DFT results

| Compound | Space group | Functional | Result |
|---|---|---|---|
| TiLi | P4/nmm | r2SCAN+D3(BJ)-ATM | volume of the unit cell 71.19 Å³; number of formula units Z 2 |
| CdPSbSn | R3m, #160 | PBE+D3(BJ) | cell volume V (hexagonal axes) 360.5 Å³; number of atoms in the cell 12; volume per atom 30.04 Å³ |
| AuIrSn<sub>2</sub>Zr<sub>2</sub> | R3m, #160 | PET-MAD-S 1.6+D3(BJ) (machine-learned potential) | cell volume V (hexagonal axes, Z = 3) 390.4 Å³ |
| AlGaSnI6 | R3 | r2SCAN+D3(BJ) | volume of the conventional unit cell (hexagonal axes) 1107 Å³; number of formula units Z 3; volume per atom 40.98 Å³ |
| YCoGe2 | Cmcm | HSE06 | unit cell volume (Z = 4) 277.7 Å³; volume per atom 17.36 Å³ |
| SSeSn | P3m1, #156 | PBE+D3 | unit cell volume 150.6 Å³; number of formula units Z 2; volume per atom 25.10 Å³ |
| BiFe | P6/mmm, #191 | r2SCAN+rVV10 | cell volume V 128.2 Å³; number of formula units Z 3 |
| AsPd<sub>5</sub>Tl | P4/mmm, #123 | r2SCAN | volume of the unit cell (Z = 1) 115.7 Å³ |
| BN<sub>3</sub>Ti<sub>4</sub> | Pm-3m, #221 | r2SCAN+SOC | unit cell volume (Z = 1) 78.92 Å³ |
| Al<sub>4</sub>NbSc | F-43m, #216 | PET-OMat-S (machine-learned potential) | volume of the unit cell 406.9 Å³; number of formula units Z 4 |
| K<sub>4</sub>NiPdTe<sub>4</sub> | C2/m, #12 | r2SCAN | unit cell volume 641.6 Å³; number of formula units Z 2 |
| WZr | P321, #150 | r2SCAN | unit cell volume 1538 Å³; number of atoms in the cell 78; volume per atom 19.72 Å³ |